Simulation summary

MgBr2 (R-3m) by HSE06+D3 → cell volume V (hexagonal axes, 9 atoms) 246.8 Å³
Ru7Ag3 intermetallic (#187) by r²SCAN → cell volume V (Z = 1) 145.7 Å³
Zn2LaSbO6 (#148) by GGA-PBE → cell volume V (hexagonal axes) 424.2 Å³, number of formula units Z 3, volume per atom 14.14 Å³
CuNiPt6 (I4/mmm) by GGA-PBEsol → cell volume V (16 atoms) 223.9 Å³
PtO2 (Pa-3) by B3LYP → cell volume V (12 atoms) 121.4 Å³
Bi2OS2 (#129) by rev-vdW-DF2 → cell volume V (Z = 2) 219.7 Å³
gamma-molybdenum monocarbide by SevenNet-0 (machine-learned potential) → cell volume V 21.04 Å³, number of atoms in the cell 2, volume per atom 10.52 Å³
MoZr2N (Immm) by MACE-MPA-0 (machine-learned potential) → cell volume V 134.8 Å³, number of formula units Z 2
Hf2ZrSiO8 (#115) by GGA-PBEsol → cell volume V (12 atoms) 125.3 Å³
barium tin phosphide (BaSn4P5) (#166) by r²SCAN → cell volume V (hexagonal axes) 698.1 Å³, number of formula units Z 3
Sm3SbO7 (Cmcm) by r²SCAN → cell volume V 617.8 Å³, number of formula units Z 4, volume per atom 14.04 Å³
TlLaAsCl (#160) by GGA-PBEsol → cell volume V (hexagonal axes) 383.7 Å³, number of atoms in the cell 12, volume per atom 31.97 Å³
strontium zinc oxide (SrZn3O4) (#31) by r²SCAN → cell volume V 217.9 Å³, number of formula units Z 2
In2BSb3 (#119) by GGA-PBEsol → cell volume V (Z = 2) 340.7 Å³
cesium lithium nickel fluoride (CsLiNiF6) (#149) by PBEsol+U → cell volume V (9 atoms) 142.7 Å³, volume per atom 15.86 Å³
Rb2PbSe2O8 (#166) by HSE → cell volume V (hexagonal axes, Z = 3) 653.2 Å³
TaSn2SSe5 (#8) by r2SCAN+D3(BJ) → cell volume V (Z = 2) 453.9 Å³
Cs3Nb2AsSe11 (Cc) by HSEsol → cell volume V 2124 Å³, number of atoms in the cell 68, volume per atom 31.23 Å³
calcium magnesium tantalum oxide (Ca2MgTaO6) (#14) by r²SCAN → cell volume V (Z = 2) 239.2 Å³
Zr2Fe2AsI (#160) by MACE-MPA-0 (machine-learned potential) → cell volume V (hexagonal axes, 18 atoms) 309.9 Å³
alpha-quartz silica (#154) by r²SCAN → cell volume V (Z = 3) 113.6 Å³, volume per atom 12.62 Å³
actinium nickel palladium oxide (Ac2NiPdO6) (#148) by r2SCAN+rVV10 → cell volume V (hexagonal axes) 376.8 Å³, number of formula units Z 3, volume per atom 12.56 Å³
Al4PAs3 (Cc) by GFN1-xTB (tight binding) → cell volume V 689.2 Å³, number of formula units Z 4
ScGaAl2O6 (P21/m) by r²SCAN → cell volume V (20 atoms) 212.2 Å³, volume per atom 10.61 Å³